| Crystal | Symmetry | Functional | Cell volume per atom [Å³ per atom] |
|---|---|---|---|
| NaAc5S8 | I-4 | r²SCAN+rVV10 | 26.0 |